DFT results

Calculations on CoReF₆ [R3̄] with r2SCAN+U shifted to the HSE06 gap yield a long-wavelength limit of the optical refractive index n_∞ of 1.61, a high-frequency dielectric constant of 2.58, a n at 589 nm of 1.63, a static electronic birefringence of 0.008, a Δn(589 nm) of 0.010 and an Abbe coefficient of 45. Calculations on C₆H₈F₅NS [P1̄] with r2SCAN+rVV10 shifted to the HSE06 gap yield a long-wavelength limit of the optical refractive index n_∞ of 1.64, a high-frequency dielectric constant of 2.68, a n at 589 nm of 1.66, a static electronic birefringence of 0.256, a Δn(589 nm) of 0.278 and an Abbe coefficient of 34. Calculations on MnIn₂O₅ [Pnma] with r2SCAN+U shifted to the HSE06 gap yield a long-wavelength limit of the optical refractive index n_∞ of 2.29, a high-frequency dielectric constant of 5.24, a n at 589 nm of 2.44, a static electronic birefringence of 0.103, a Δn(589 nm) of 0.199 and a direct optical absorption onset E_onset at 1 μm⁻¹ of 2.69 eV. Calculations on Na3Sm2TmSe6 [C2/m] with r2SCAN+rVV10 shifted to the HSE06 gap yield a long-wavelength limit of the optical refractive index n_∞ of 2.38, a high-frequency dielectric constant of 5.66, a n at 589 nm of 2.54, a static electronic birefringence of 0.137, a Δn(589 nm) of 0.186 and an Abbe coefficient of 11. Calculations on In3VF6 [Pnnm] with r2SCAN+U shifted to the HSE06 gap yield a long-wavelength limit of the optical refractive index n_∞ of 2.20, a high-frequency dielectric constant of 4.85, a n at 589 nm of 2.56, a static electronic birefringence of 0.778, a Δn(589 nm) of 1.376 and a direct optical absorption onset E_onset at 1 μm⁻¹ of 2.57 eV. With r2SCAN+U+rVV10 shifted to the HSE06 gap, we obtain for Cd3VCl8 [R-3m] a long-wavelength limit of the optical refractive index n_∞ of 1.86, a high-frequency dielectric constant of 3.45, a n at 589 nm of 1.89, a static electronic birefringence of 0.061, a Δn(589 nm) of 0.069 and an Abbe coefficient of 34. With r2SCAN shifted to the HSE06 gap, we obtain for BaPtP₂O₇ [Pnma] a long-wavelength limit of the optical refractive index n_∞ of 1.79, a high-frequency dielectric constant of 3.21, a n at 589 nm of 1.83, a static electronic birefringence of 0.090, a Δn(589 nm) of 0.122 and a direct optical absorption onset E_onset at 1 μm⁻¹ of 4.56 eV. Calculations on MgGaAlTeSe₃ [P1] with r2SCAN+rVV10 shifted to the HSE06 gap yield a long-wavelength limit of the optical refractive index n_∞ of 2.45, a high-frequency dielectric constant of 6.02, a n at 589 nm of 2.62, a static electronic birefringence of 0.039, a Δn(589 nm) of 0.063 and an Abbe coefficient of 11. With r2SCAN shifted to the HSE06 gap, we obtain for SrAg₂CuF₆ [P2₁/c] a long-wavelength limit of the optical refractive index n_∞ of 1.58, a high-frequency dielectric constant of 2.51, a n at 589 nm of 1.60, a static electronic birefringence of 0.030, a Δn(589 nm) of 0.034 and an Abbe coefficient of 52. Calculations on MgCoCr₄O₈ [I4̄m2] with r2SCAN+U shifted to the HSE06 gap yield a long-wavelength limit of the optical refractive index n_∞ of 2.05, a high-frequency dielectric constant of 4.19, a n at 589 nm of 2.10, an Abbe coefficient of 31, a direct optical absorption onset E_onset at 1 μm⁻¹ of 4.59 eV and a calculated blueshift of the absorption onset from the bandgap of 0.18 eV. With r2SCAN shifted to the HSE06 gap, we obtain for YBiSn₂O₇ [Imma] a long-wavelength limit of the optical refractive index n_∞ of 2.11, a high-frequency dielectric constant of 4.46, a n at 589 nm of 2.17, a static electronic birefringence of 0.019, a Δn(589 nm) of 0.024 and an Abbe coefficient of 28. Calculations on cubic perovskite strontium metasilicate with r2SCAN shifted to the HSE06 gap yield a long-wavelength limit of the optical refractive index n_∞ of 1.87, a high-frequency dielectric constant of 3.50, a n at 589 nm of 1.89, an Abbe coefficient of 71, a direct optical absorption onset E_onset at 1 μm⁻¹ of 5.44 eV and a calculated blueshift of the absorption onset from the bandgap of 0.71 eV. Experiment gives SrSiO3 (monoclinic) a refractive index of 1.637 (at 589 nm, larger of two listed indices).